[DFT (PBE)] CsGeSbS4 in P21: cell volume = 440.6 Å³, number of formula units Z = 2, volume per atom = 31.47 Å³
[DFT-LDA] PdTiGeSi in Pmn21: volume of the unit cell (Z = 2) = 116.3 Å³
[r2SCAN meta-GGA] GaBa2Ge2 in Cmcm: unit-cell volume (20 atoms) = 597.8 Å³, volume per atom = 29.89 Å³
[GFN1-xTB (tight binding)] Rh7Ti in Fm-3m: unit cell volume = 453.8 Å³, number of atoms in the cell = 32